{"compound": "Sr2Pd3O5", "space_group": "Cmmm", "method": "PET-OMat-S (machine-learned potential)", "conventional cell volume [Å³]": 294.0, "number of atoms in the cell": 20}
{"compound": "monoclinic Ca2NiOsO6", "space_group": "P21/c", "method": "r2SCAN+U", "conventional cell volume [Å³]": 226.8, "number of formula units Z": 2}
{"compound": "hexagonal MnS", "space_group": "P63/mmc", "method": "DFT-HSE06", "conventional cell volume [Å³]": 70.20, "number of formula units Z": 2, "volume per atom [Å³]": 17.55}
{"compound": "rhombohedral MgAl7", "space_group": "R-3m", "method": "DFT-PBEsol", "conventional cell volume (hexagonal axes) [Å³]": 404.4, "number of atoms in the cell": 24}
{"compound": "triclinic Na14Cd3Sb4O20", "space_group": "P1", "method": "DFT-r2SCAN", "conventional cell volume (41 atoms) [Å³]": 503.9, "volume per atom [Å³]": 12.29}
{"compound": "trigonal PdTe2", "space_group": "P-3m1", "method": "revTPSS", "conventional cell volume [Å³]": 72.87, "number of atoms in the cell": 3}
{"compound": "orthorhombic Y3Ir", "space_group": "Pnma", "method": "DFT-r2SCAN", "conventional cell volume [Å³]": 435.0, "number of atoms in the cell": 16}
{"compound": "V3TaN", "space_group": "Pm-3m", "method": "r2SCAN+SOC", "conventional cell volume (Z = 1) [Å³]": 62.98}